Calculated properties

r2SCAN+rVV10 gives PtSnSb (space group Pmn21, #31) a unit cell volume of 139.5 Å³ and a number of formula units Z of 2.
revTPSS predicts that B2NSb (space group P3m1, #156) has a cell volume (4 atoms) of 47.59 Å³.
GGA-PBE gives BaCa2Mg3Si3 (space group P4/nmm, #129) a cell volume of 451.6 Å³ and a number of formula units Z of 2.
HSE06 gives Mg2PtO4 (space group Cmmm, #65) a conventional cell volume of 154.4 Å³, a number of formula units Z of 2 and a volume per atom of 11.03 Å³.
GGA-PBE predicts that TiH (space group Fm-3m, #225) has a volume of the conventional unit cell of 643.2 Å³ and a number of formula units Z of 32.
PET-MAD-S 1.6 (machine-learned potential) gives K2Au2HfTe4 (space group C222, #21) a unit cell volume (Z = 2) of 582.3 Å³.
AM05 predicts that NaLi2BiI6 (space group R3, #146) has a unit cell volume (hexagonal axes) of 1079 Å³ and a number of formula units Z of 3.
GGA-PBEsol gives Nb3C2 (space group R-3c) a unit-cell volume (hexagonal axes, Z = 6) of 382.3 Å³.
GGA-PBEsol gives CaIn2Te4 (space group I-4, #82) a unit cell volume (Z = 2) of 486.0 Å³ and a volume per atom of 34.71 Å³.
r²SCAN gives Sr3BeO3Te (space group P63/mmc, #194) a volume of the unit cell (16 atoms) of 357.4 Å³ and a volume per atom of 22.34 Å³.
r²SCAN gives V3CN (space group Fddd, #70) a volume of the unit cell of 801.6 Å³, a number of formula units Z of 16 and a volume per atom of 10.02 Å³.
r2SCAN+D3(BJ) predicts that Cs2CAs2 (space group C2/m, #12) has a unit-cell volume (Z = 2) of 394.1 Å³ and a volume per atom of 39.41 Å³.
r²SCAN gives K3Ag2 (space group C2/c, #15) a volume of the conventional unit cell (Z = 4) of 759.8 Å³.
r²SCAN predicts that Rb2CdThO4 (space group P2/m, #10) has a volume of the conventional unit cell of 143.9 Å³ and a number of formula units Z of 1.
LDA predicts that AlSCl (space group P21/m) has a unit cell volume of 133.3 Å³ and a number of atoms in the cell of 6.
GGA-PBEsol predicts that corundum-type In2S3 has a unit cell volume (hexagonal axes) of 658.7 Å³, a number of atoms in the cell of 30 and a volume per atom of 21.96 Å³.
r²SCAN gives La2Pt2NiPd7 (space group C2/m, #12) a conventional cell volume (Z = 2) of 432.0 Å³.
GGA-PBE predicts that HfZr3O8 (space group C2/m, #12) has a volume of the unit cell of 310.8 Å³, a number of formula units Z of 2 and a volume per atom of 12.95 Å³.
PET-OMAD-S (machine-learned potential) predicts that MoTaW2 (space group P4/mmm, #123) has a conventional cell volume of 64.07 Å³ and a number of atoms in the cell of 4.
revPBE predicts that RbFeMo2O8 (space group P-3m1, #164) has a volume of the unit cell (Z = 1) of 241.9 Å³ and a volume per atom of 20.16 Å³.
r²SCAN predicts that K2LaIO6 (space group P-31c) has a unit cell volume (20 atoms) of 361.4 Å³.
r²SCAN gives ZnIn3PTe3Se (space group P1) a unit-cell volume of 278.6 Å³, a number of atoms in the cell of 9 and a volume per atom of 30.95 Å³.
GGA-PBE predicts that Sc2H (space group Pn-3m, #224) has a volume of the conventional unit cell of 103.1 Å³ and a number of formula units Z of 2.
BLYP predicts that PrFe4P12 (space group Im-3) has a cell volume of 510.3 Å³ and a number of atoms in the cell of 34.
HSE06 predicts that Ag2HfSe3 (space group C2/m, #12) has a unit cell volume of 579.6 Å³ and a number of formula units Z of 4.
r2SCAN+U predicts that CuMn2O5 (space group Cc) has a cell volume of 308.8 Å³ and a number of formula units Z of 4.
SevenNet-l3i5 (machine-learned potential) gives Ga4Al2N3As2P (space group R3, #146) a volume of the conventional unit cell (hexagonal axes, 36 atoms) of 587.2 Å³.
r2SCAN+rVV10 predicts that CsRbBr2 (space group P4/mmm) has a volume of the unit cell of 145.0 Å³ and a number of atoms in the cell of 4.
r2SCAN+rVV10 predicts that Rb3La3CeS8 (space group R-3m) has a unit cell volume (hexagonal axes, Z = 3) of 1434 Å³.
GGA-PBEsol gives HfTi3O8 (space group Cmmm, #65) a volume of the conventional unit cell of 262.0 Å³ and a number of formula units Z of 2.
r²SCAN predicts that LiAlF4 (space group P2/c, #13) has a unit cell volume (12 atoms) of 116.0 Å³ and a volume per atom of 9.670 Å³.
r²SCAN predicts that AlGe3N5 (space group Cm, #8) has a volume of the unit cell of 1076 Å³ and a number of formula units Z of 10.